4H-CdTe by PBEsol -> unit cell volume 270.9 Å³, number of atoms in the cell 8
TiNbCo4 (space group F-43m) by MACE-MPA-0 (machine-learned potential) -> unit cell volume (Z = 4) 303.9 Å³
Mo2NbTaS8 (space group Pm) by rVV10 -> unit cell volume 229.7 Å³, number of atoms in the cell 12, volume per atom 19.15 Å³
NbBaRbS4 (space group P2_1/m) by r²SCAN+rVV10 -> unit cell volume (Z = 2) 429.7 Å³
ScLu2Rb3Po6 (space group C2/m) by r2SCAN -> unit cell volume 919.2 Å³, number of formula units Z 2
ZrTi2Ag (space group P4/mmm) by PET-OMAD-S (machine-learned potential) -> unit cell volume (4 atoms) 72.10 Å³
Co2B3 (space group P6_3/mmc) by MS-B86bl -> unit cell volume (10 atoms) 79.43 Å³
PtBaO3 (space group P6_3mc) by r2SCAN -> unit cell volume (10 atoms) 156.5 Å³
Nb4BaO6 (space group P4/mmm) by r2SCAN -> unit cell volume 144.4 Å³, number of formula units Z 1
alpha-MoSi2 (space group I4/mmm) by PBE -> unit cell volume 81.53 Å³, number of atoms in the cell 6
CuBi2TiO6 (space group P4mm) by PBE+D3(BJ) -> unit cell volume (10 atoms) 132.6 Å³, volume per atom 13.26 Å³
Ac2Pd2O5 (space group Ima2) by r2SCAN -> unit cell volume 544.3 Å³, number of atoms in the cell 36
AlGaAg2O4 (space group I-4) by PBEsol+U -> unit cell volume 207.2 Å³, number of formula units Z 2
GeBi2Te4 (space group R-3m) by r²SCAN+rVV10 -> unit cell volume (hexagonal axes, Z = 3) 684.4 Å³
MoP (space group I4_1md) by PET-OMat-S (machine-learned potential) -> unit cell volume 116.3 Å³, number of atoms in the cell 8
CdZnCu4Si2S4Se4 (space group P1) by r2SCAN -> unit cell volume 321.0 Å³, number of atoms in the cell 16
Ru3CoCa2B4 (space group C2) by r2SCAN -> unit cell volume (20 atoms) 277.0 Å³
InAgHg2Se4 (space group I-42m) by r2SCAN -> unit cell volume (16 atoms) 461.0 Å³
Cu2MgYGe2 (space group P-3m1) by r2SCAN -> unit cell volume (6 atoms) 102.8 Å³, volume per atom 17.14 Å³
AlBNP (space group P-6m2) by PBE+D3(BJ) -> unit cell volume (4 atoms) 56.22 Å³, volume per atom 14.06 Å³
Pb3MgS4 (space group P3m1) by HSE06 -> unit cell volume (Z = 1) 251.4 Å³
La3AlO6 (space group Cm) by MACE-MPA-0 (machine-learned potential) -> unit cell volume 297.3 Å³, number of atoms in the cell 20, volume per atom 14.87 Å³
Ni6FeMn (space group P4/mmm) by PET-OMat-S (machine-learned potential) -> unit cell volume (8 atoms) 89.22 Å³
Rh2MgCaGe2 (space group P4mm) by r2SCAN -> unit cell volume 112.8 Å³, number of atoms in the cell 6, volume per atom 18.80 Å³
InGaAsSb (space group P3m1) by LDA -> unit cell volume (4 atoms) 110.5 Å³
Zn3Te2Se (space group Cc) by HSE06 -> unit cell volume 646.8 Å³, number of atoms in the cell 24
Gd2Pd4SiGe3 (space group Amm2) by SevenNet-0 (machine-learned potential) -> unit cell volume 370.6 Å³, number of formula units Z 2
AlAu3 (space group I4/mmm) by r2SCAN -> unit cell volume 133.7 Å³, number of formula units Z 2
body-centered tetragonal ZnO by rigid-ion Morse (force field) -> unit cell volume 97.16 Å³, number of formula units Z 4
V2Bi5O12 (space group C2) by r²SCAN+U -> unit cell volume (Z = 2) 538.5 Å³
SrEuO2H2I2 (space group Cm) by r2SCAN -> unit cell volume (16 atoms) 376.8 Å³
wolframite-type WFeO4 by LAK -> unit cell volume 136.8 Å³, number of formula units Z 2